Calculated properties

We ran HSE06+D3 on wurtzite BeS and found that its magnetic moment is 0.00 μB/formula unit.

When the manganese chromium oxide MnCr2O8 (P-3, #147) is calculated with DFT-r2SCAN, the magnetic moment is 3.00 μB/formula unit.

When the potassium tin chloride KSnCl3 (P21/m, #11) is calculated with r²SCAN+rVV10, the magnetic moment is 0.00 μB/formula unit.

When Ba3InS4Cl (I4/mcm, #140) is calculated with r²SCAN+rVV10, the magnetic moment is 0.00 μB/formula unit.

We ran PBE0 on fluorite EuF2 (remark: in its own antiferromagnetic order) and found that its magnetic moment is 0.00 μB/formula unit.

We ran DFT-r2SCAN on the cerium cobalt germanide CeCo2Ge2 (I4/mmm, #139) and found that its magnetic moment is 0.98 μB/formula unit.

We ran DFT-r2SCAN on WNi3 (I4/mmm) and found that its magnetic moment is 0.00 μB/formula unit.

We ran PBE+U on the yttrium silver vanadium oxide YAgV3O8 (P3m1, #156) (remark: another spin order may be lower) and found that its magnetic moment is 3.00 μB/formula unit.

We ran r²SCAN+rVV10 on the strontium zinc silicide Sr7Zn5Si5 (P-6m2, #187) and found that its magnetic moment is 0.00 μB/formula unit.

When Mn8CN (Fm-3m) is calculated with DFT-PBEsol (remark: doubtful; another spin order may be lower), the magnetic moment is 1.59 μB/formula unit.

When Gd2AuAl6Si4 (R-3m) is calculated with PBE+U, the magnetic moment is 14.40 μB/formula unit.

We ran DFT-r2SCAN on the niobium vanadium sulfide Nb5V4S (Amm2, #38) and found that its magnetic moment is 0.00 μB/formula unit.

We ran DFT-PBEsol on Y5Co2Bi intermetallic (I4/mcm, #140) and found that its magnetic moment is 0.00 μB/formula unit.

When the cesium calcium cobalt phosphide CsCaCo4P4 (P4/mmm, #123) is calculated with DFT-PBEsol, the magnetic moment is 0.00 μB/formula unit.

We ran r²SCAN+rVV10 on 1T'-TaTe2 (C2/m, #12) and found that its magnetic moment is 0.00 μB/formula unit.

When Hf2B2O7 (P-1, #2) is calculated with DFT-r2SCAN, the magnetic moment is 0.00 μB/formula unit.

We ran r²SCAN+rVV10 on the rubidium zirconium chloride Rb3Zr2Cl9 (P63/mmc, #194) and found that its magnetic moment is 0.00 μB/formula unit.

When the vanadium nickel lead silicide V4Ni4PbSi3 (P-43m, #215) is calculated with DFT (LDA) (remark: another spin order may be lower), the magnetic moment is 3.58 μB/formula unit.

When the praseodymium ruthenium carbide PrRu3C2 (P6/mmm, #191) is calculated with DFT-PBE (remark: another spin order may be lower), the magnetic moment is 1.81 μB/formula unit.

We ran r²SCAN+rVV10 on the hafnium indium antimonide Hf10In3Sb3 (P-62m, #189) and found that its magnetic moment is 0.00 μB/formula unit.

We ran DFT-r2SCAN on the magnesium zirconium nitride MgZr3N4 (Pm-3m, #221) and found that its magnetic moment is 0.00 μB/formula unit.

When ZrSiTe (P4/nmm, #129) is calculated with DFT-PBEsol, the magnetic moment is 0.00 μB/formula unit.

When the erbium silver telluride ErAgTe2 (P-421m, #113) is calculated with r²SCAN+rVV10 (remark: 4f moments left out), the magnetic moment is 0.00 μB/formula unit.

We ran TM on SmZn2Ge2 (I4/mmm) (remark: other calculations of this phase find no net moment) and found that its magnetic moment is 5.91 μB/formula unit.

We ran r²SCAN+U on the manganese zirconium molybdenum oxide MnZr7Mo8O32 (P1, #1) and found that its magnetic moment is 19.00 μB/formula unit.

We ran DFT-PBEsol on LaRhSi (P213) and found that its magnetic moment is 0.00 μB/formula unit.

When the rubidium iron oxide RbFeO2 (P41212, #92) is calculated with DFT-r2SCAN, the magnetic moment is 0.00 μB/formula unit.

We ran DFT-r2SCAN on the thulium scandium oxide TmScO3 (R-3, #148) (remark: 4f moments left out) and found that its magnetic moment is 0.00 μB/formula unit.

We ran HSEsol on Cu2CdSiSe4 (I-42m, #121) and found that its magnetic moment is 0.00 μB/formula unit.

When LaAlSiO5 (P31, #144) is calculated with DFT-r2SCAN, the magnetic moment is 0.00 μB/formula unit.

When α-MnSO4 is calculated with LDA+U (remark: other calculations of this phase find no net moment), the magnetic moment is 5.00 μB/formula unit.

We ran r²SCAN+rVV10 on Ag2CdSnSe3S (Cm) and found that its magnetic moment is 0.00 μB/formula unit.